First-principles data

Q: What does DFT (r2SCAN) give for CaLaReO6 (Aea2)?
A: The magnetic moment per formula unit is 0.00 μB.